- Ga2AlSb3 (space group I-4m2), -1% biaxial strain in the (001) plane: MACE-MPA-0 (machine-learned potential) minimum optical phonon frequency ω<sub>min</sub> at the Γ point (imaginary modes negative) 55.75 cm⁻¹
- Hf3S5Se, sheet, +0.75% biaxial strain in its plane: PET-OMAD-S+D3(BJ) (machine-learned potential) minimum optical phonon frequency ω<sub>min</sub> at the Γ point (imaginary modes negative) 48.16 cm⁻¹
- TaHf<sub>2</sub>C<sub>2</sub>N (space group P-3m1): PBEsol minimum optical phonon frequency ω<sub>min</sub> at the Γ point (imaginary modes negative) 107.1 cm⁻¹, phonon-limited in-plane resistivity ρ<sub>ab</sub> at 300 K 14.96 uOhm cm, phonon-limited resistivity along the c axis at 300 K 23.23 uOhm cm, e-ph coupling constant 0.514, 300 K electron mean free path 7.323 nm
- Na2Zn3GeAs4 (space group C222): PET-OMat-S (machine-learned potential) minimum optical phonon frequency ω<sub>min</sub> at the Γ point (imaginary modes negative) 36.73 cm⁻¹
- InBPSb (space group P3m1): PBEsol minimum optical phonon frequency ω<sub>min</sub> at the Γ point (imaginary modes negative) 54.80 cm⁻¹, mean phonon thermal conductivity κ<sub>ph</sub> at a temperature of 300 K 32.76 W/mK, in-plane (⊥ c) lattice thermal conductivity at 300 K 37.89 W/mK, lattice thermal conductivity in the c direction at 300 K 22.50 W/mK, direction-averaged lattice contribution to the thermal conductivity at 300 K with every element isotopically pure 33.45 W/mK
- MoTaC<sub>2</sub> (space group P-3m1), at the lattice parameters of TaNbC<sub>2</sub>: LDA minimum optical phonon frequency ω<sub>min</sub> at the Γ point (imaginary modes negative) 131.0 cm⁻¹
- cubic SrF<sub>2</sub> (space group Fm-3m): r2SCAN+rVV10 minimum optical phonon frequency ω<sub>min</sub> at the Γ point (imaginary modes negative) 232.5 cm⁻¹
- B1 LaSe, +1.5% biaxial strain parallel to (001): PBEsol minimum optical phonon frequency ω<sub>min</sub> at the Γ point (imaginary modes negative) 172.8 cm⁻¹
- LaB<sub>6</sub> (space group Pm-3m): PBEsol minimum optical phonon frequency ω<sub>min</sub> at the Γ point (imaginary modes negative) 186.3 cm⁻¹
- V<sub>3</sub>S<sub>2</sub> (space group R32): PET-OMat-S (machine-learned potential) minimum optical phonon frequency ω<sub>min</sub> at the Γ point (imaginary modes negative) 167.1 cm⁻¹
- MoSiC<sub>2</sub> (space group P-4m2): PBEsol minimum optical phonon frequency ω<sub>min</sub> at the Γ point (imaginary modes negative) 191.2 cm⁻¹
- ScGaN2 (space group P-4m2): PBEsol minimum optical phonon frequency ω<sub>min</sub> at the Γ point (imaginary modes negative) 124.1 cm⁻¹, mean phonon thermal conductivity κ<sub>ph</sub> at a temperature of 300 K 50.29 W/mK, in-plane (⊥ c) lattice thermal conductivity at 300 K 61.26 W/mK, lattice thermal conductivity in the c direction at 300 K 28.36 W/mK, direction-averaged lattice contribution to the thermal conductivity at 300 K with every element isotopically pure 52.05 W/mK
- VHf<sub>2</sub>CN<sub>2</sub> (space group P3m1): PET-MAD-S 1.6 (machine-learned potential) minimum optical phonon frequency ω<sub>min</sub> at the Γ point (imaginary modes negative) 97.69 cm⁻¹
- Sc3InN4 (space group R-3m): PBEsol minimum optical phonon frequency ω<sub>min</sub> at the Γ point (imaginary modes negative) 109.4 cm⁻¹, mean phonon thermal conductivity κ<sub>ph</sub> at a temperature of 300 K 11.67 W/mK, in-plane (⊥ c) lattice thermal conductivity at 300 K 14.19 W/mK, lattice thermal conductivity in the c direction at 300 K 6.635 W/mK, direction-averaged lattice contribution to the thermal conductivity at 300 K with every element isotopically pure 11.68 W/mK
- ordered CuCl<sub>0.25</sub>I<sub>0.75</sub> (space group Cm): GFN1-xTB (tight binding) minimum optical phonon frequency ω<sub>min</sub> at the Γ point (imaginary modes negative) 43.83 cm⁻¹
- A15 Ta3Si (space group Pm-3n): PET-OMAD-S (machine-learned potential) minimum optical phonon frequency ω<sub>min</sub> at the Γ point (imaginary modes negative) 85.67 cm⁻¹
- InGa2As3 (space group I-4m2), -0.8% biaxial strain in the (001) plane: GFN1-xTB (tight binding) minimum optical phonon frequency ω<sub>min</sub> at the Γ point (imaginary modes negative) 33.08 cm⁻¹
- TaNbN (space group P3m1): PET-OMat-S (machine-learned potential) minimum optical phonon frequency ω<sub>min</sub> at the Γ point (imaginary modes negative) 91.92 cm⁻¹
- TaVN (space group P4/nmm): PET-OMAD-S (machine-learned potential) minimum optical phonon frequency ω<sub>min</sub> at the Γ point (imaginary modes negative) 104.0 cm⁻¹
- β-NaN<sub>3</sub>: PBEsol minimum optical phonon frequency ω<sub>min</sub> at the Γ point (imaginary modes negative) 123.9 cm⁻¹, one-third of the trace of the high-frequency dielectric tensor 2.350, mean long-wavelength refractive index 1.533, linear birefringence (e-ray index minus o-ray index) 0.430 [expt.: electronic permittivity 2.2, refractive index 1.52 (along c), size of the birefringence 0.36 (at 589 nm)]
- Ti2RuAl (space group P4/mmm): PBEsol minimum optical phonon frequency ω<sub>min</sub> at the Γ point (imaginary modes negative) 172.2 cm⁻¹, phonon-limited in-plane resistivity ρ<sub>ab</sub> at 300 K 54.01 uOhm cm, phonon-limited resistivity along the c axis at 300 K 94.28 uOhm cm, 300 K electron mean free path 2.088 nm
- D022 Al<sub>3</sub>Ti (space group I4/mmm), biaxially strained by +1.5% in the (001) plane, cell otherwise fixed: EAM (force field) (remark: doubtful: it relaxed to a cell whose proportions differ from the given one's by over 8%) minimum optical phonon frequency ω<sub>min</sub> at the Γ point (imaginary modes negative) 217.3 cm⁻¹
- hcp Re (space group P6<sub>3</sub>/mmc), at a pressure of 6 GPa: PBEsol minimum optical phonon frequency ω<sub>min</sub> at the Γ point (imaginary modes negative) 105.8 cm⁻¹
- ordered In<sub>0.5</sub>Al<sub>1.5</sub>NAs (space group P-4m2): PET-OMAD-S (machine-learned potential) minimum optical phonon frequency ω<sub>min</sub> at the Γ point (imaginary modes negative) 49.10 cm⁻¹
- AlMo<sub>2</sub>Ti (space group P4/mmm): PET-OMAD-S (machine-learned potential) minimum optical phonon frequency ω<sub>min</sub> at the Γ point (imaginary modes negative) 152.2 cm⁻¹
- PtZrGe (space group F-43m), -3% strain applied along the [110] axis: PBEsol minimum optical phonon frequency ω<sub>min</sub> at the Γ point (imaginary modes negative) 175.3 cm⁻¹
- PtPbSeTe (space group R3m): PET-OMAD-S (machine-learned potential) minimum optical phonon frequency ω<sub>min</sub> at the Γ point (imaginary modes negative) 43.36 cm⁻¹
- CuRhWTi (space group P4mm): PBEsol minimum optical phonon frequency ω<sub>min</sub> at the Γ point (imaginary modes negative) 162.7 cm⁻¹
- Cu<sub>2</sub>TaTi (space group Fm-3m): PBEsol minimum optical phonon frequency ω<sub>min</sub> at the Γ point (imaginary modes negative) 126.8 cm⁻¹
- ordered Zn<sub>0.5</sub>Hg<sub>0.5</sub>Se (space group P3m1): Stillinger-Weber (force field) minimum optical phonon frequency ω<sub>min</sub> at the Γ point (imaginary modes negative) 56.38 cm⁻¹
- TaTiHf<sub>2</sub>N<sub>4</sub> (space group I-4m2): PET-MAD-S 1.6 (machine-learned potential) minimum optical phonon frequency ω<sub>min</sub> at the Γ point (imaginary modes negative) -73.87 cm⁻¹
- Mo3Ir (space group Pm-3n): r²SCAN minimum optical phonon frequency ω<sub>min</sub> at the Γ point (imaginary modes negative) 86.19 cm⁻¹